| Compound | Symmetry | Method | Result |
|---|---|---|---|
| LiNiO2 | P4/mmm | CHGNet 0.3.0 (machine-learned potential) | cell volume (Z = 1) 33.42 Å³ |
| Ba4ZrTa2RuO12 | R-3m | DFT (PBEsol) | cell volume (hexagonal axes) 859.8 Å³; number of formula units Z 3 |
| CuAl2Te3I | Cm | HSE06+D3 | cell volume (Z = 2) 410.3 Å³ |
| Ni2Te3O8 | C2/c | r²SCAN+U+rVV10 | cell volume (52 atoms) 722.8 Å³; volume per atom 13.90 Å³ |
| PuOs2Si2 (plutonium osmium silicide) | I4/mmm | PET-OMat-S (machine-learned potential) | cell volume (10 atoms) 169.9 Å³ |
| SrSn2Te3 | Immm | r2SCAN meta-GGA | cell volume 413.4 Å³; number of formula units Z 2 |
| calcium hexafluoroplumbate | R-3 | TPSS | cell volume (hexagonal axes) 310.5 Å³; number of formula units Z 3; volume per atom 12.94 Å³ |
| Co-Pd compound Co3Pd | P-6m2 | r2SCAN meta-GGA | cell volume (4 atoms) 47.84 Å³ |